orthorhombic LaScO₃
functional: r²SCAN with spin–orbit coupling
magnitude of the valence-band spin splitting: 0.00 meV
linear spin-splitting coefficient for holes: 0.00 eV Å
spin-orbit-induced spin splitting in the conduction band: 0.00 meV
conduction band spin splitting parameter αc: 0.00 eV Å

monoclinic Li₃AgZr₂S₆ in C2/m
functional: r²SCAN with spin–orbit coupling
magnitude of the valence-band spin splitting: 0.00 meV
linear spin-splitting coefficient for holes: 0.00 eV Å
spin-orbit-induced spin splitting in the conduction band: 0.00 meV
conduction band spin splitting parameter αc: 0.00 eV Å

orthorhombic SiAs in Cmc2₁
functional: r²SCAN with spin–orbit coupling
magnitude of the valence-band spin splitting: 0.00 meV
spin-orbit-induced spin splitting in the conduction band: 2 meV

orthorhombic Cd₃V₂O₈ in Cmce
functional: r²SCAN with spin–orbit coupling
magnitude of the valence-band spin splitting: 0.00 meV
linear spin-splitting coefficient for holes: 0.00 eV Å
spin-orbit-induced spin splitting in the conduction band: 0.00 meV
conduction band spin splitting parameter αc: 0.00 eV Å

monoclinic K₂Mg₃Br₈ in C2/m
functional: r²SCAN with spin–orbit coupling
magnitude of the valence-band spin splitting: 0.00 meV
linear spin-splitting coefficient for holes: 0.00 eV Å
spin-orbit-induced spin splitting in the conduction band: 0.00 meV
conduction band spin splitting parameter αc: 0.00 eV Å

monoclinic BaSnBr₆ in C2/m
functional: r²SCAN with spin–orbit coupling
magnitude of the valence-band spin splitting: 0.00 meV
linear spin-splitting coefficient for holes: 0.00 eV Å
spin-orbit-induced spin splitting in the conduction band: 0.00 meV
conduction band spin splitting parameter αc: 0.00 eV Å

KTlGeS3 in C2/m
functional: r²SCAN with spin–orbit coupling
magnitude of the valence-band spin splitting: 0.00 meV
linear spin-splitting coefficient for holes: 0.00 eV Å
spin-orbit-induced spin splitting in the conduction band: 0.00 meV
conduction band spin splitting parameter αc: 0.00 eV Å

monoclinic C₁₂H₁₉NO₄ in P2₁
functional: r²SCAN with spin–orbit coupling
magnitude of the valence-band spin splitting: 0.00 meV
spin-orbit-induced spin splitting in the conduction band: 0.00 meV

rhombohedral GaTe in R3̄m
functional: r²SCAN with spin–orbit coupling
magnitude of the valence-band spin splitting: 0.00 meV
linear spin-splitting coefficient for holes: 0.00 eV Å
spin-orbit-induced spin splitting in the conduction band: 0.00 meV
conduction band spin splitting parameter αc: 0.00 eV Å

tetragonal Hf₂ZrNi₄Bi₄ in I4̄2m
functional: r²SCAN with spin–orbit coupling
magnitude of the valence-band spin splitting: 31 meV
linear spin-splitting coefficient for holes: 0.52 eV Å
spin-orbit-induced spin splitting in the conduction band: 0.00 meV

cubic Cs₂CdZnCl₆ in Fm3̄m
functional: r²SCAN with spin–orbit coupling
magnitude of the valence-band spin splitting: 0.00 meV
linear spin-splitting coefficient for holes: 0.00 eV Å
spin-orbit-induced spin splitting in the conduction band: 0.00 meV
conduction band spin splitting parameter αc: 0.00 eV Å

trigonal CaAg₂Se₂ in P3̄m1
functional: r²SCAN with spin–orbit coupling
magnitude of the valence-band spin splitting: 0.00 meV
linear spin-splitting coefficient for holes: 0.00 eV Å
spin-orbit-induced spin splitting in the conduction band: 0.00 meV
conduction band spin splitting parameter αc: 0.00 eV Å

orthorhombic YInTe₂ in Amm2
functional: r²SCAN with spin–orbit coupling
magnitude of the valence-band spin splitting: 170 meV
spin-orbit-induced spin splitting in the conduction band: 3 meV
conduction band spin splitting parameter αc: 1.1 eV Å

FrBrF4 in Immm
functional: r²SCAN with spin–orbit coupling
magnitude of the valence-band spin splitting: 0.00 meV
linear spin-splitting coefficient for holes: 0.00 eV Å
spin-orbit-induced spin splitting in the conduction band: 0.00 meV
conduction band spin splitting parameter αc: 0.00 eV Å

BiInS2 in P3m1
functional: r²SCAN with spin–orbit coupling
magnitude of the valence-band spin splitting: 72 meV
spin-orbit-induced spin splitting in the conduction band: 290 meV
conduction band spin splitting parameter αc: 1.7 eV Å

squaric acid (C₄H₂O₄)
functional: r²SCAN with spin–orbit coupling
magnitude of the valence-band spin splitting: 0.00 meV
linear spin-splitting coefficient for holes: 0.00 eV Å
spin-orbit-induced spin splitting in the conduction band: 0.00 meV
conduction band spin splitting parameter αc: 0.00 eV Å

monoclinic Cs₂Mg₃H₈ in C2/m
functional: r²SCAN with spin–orbit coupling
magnitude of the valence-band spin splitting: 0.00 meV
linear spin-splitting coefficient for holes: 0.00 eV Å
spin-orbit-induced spin splitting in the conduction band: 0.00 meV
conduction band spin splitting parameter αc: 0.00 eV Å

LiBaTaS4 in P21/m
functional: r²SCAN with spin–orbit coupling
magnitude of the valence-band spin splitting: 0.00 meV
linear spin-splitting coefficient for holes: 0.00 eV Å
spin-orbit-induced spin splitting in the conduction band: 0.00 meV
conduction band spin splitting parameter αc: 0.00 eV Å

monoclinic CsCO₂N₅ in C2/c
functional: r²SCAN with spin–orbit coupling
magnitude of the valence-band spin splitting: 0.00 meV
linear spin-splitting coefficient for holes: 0.00 eV Å
spin-orbit-induced spin splitting in the conduction band: 0.00 meV
conduction band spin splitting parameter αc: 0.00 eV Å

hexagonal K₃Co₂H₉ in P6₃/mmc
functional: r²SCAN with spin–orbit coupling
magnitude of the valence-band spin splitting: 0.00 meV
linear spin-splitting coefficient for holes: 0.00 eV Å
spin-orbit-induced spin splitting in the conduction band: 0.00 meV
conduction band spin splitting parameter αc: 0.00 eV Å

RbBe2(BO3)F2 in R32
functional: r²SCAN with spin–orbit coupling
magnitude of the valence-band spin splitting: 13 meV
linear spin-splitting coefficient for holes: 0.06 eV Å
spin-orbit-induced spin splitting in the conduction band: 0.00 meV

triclinic C₂₀H₂₂Cl₂N₂O₆PdS₂ in P1̄
functional: r²SCAN with spin–orbit coupling
magnitude of the valence-band spin splitting: 0.00 meV
linear spin-splitting coefficient for holes: 0.00 eV Å
spin-orbit-induced spin splitting in the conduction band: 0.00 meV
conduction band spin splitting parameter αc: 0.00 eV Å

monoclinic Ag₂TeSeS₂ in Cc
functional: r²SCAN with spin–orbit coupling
magnitude of the valence-band spin splitting: 16 meV
linear spin-splitting coefficient for holes: 0.13 eV Å
spin-orbit-induced spin splitting in the conduction band: 41 meV
conduction band spin splitting parameter αc: 0.27 eV Å

orthorhombic KCuZnS₂ in Cmme
functional: r²SCAN with spin–orbit coupling
magnitude of the valence-band spin splitting: 0.00 meV
linear spin-splitting coefficient for holes: 0.00 eV Å
spin-orbit-induced spin splitting in the conduction band: 0.00 meV
conduction band spin splitting parameter αc: 0.00 eV Å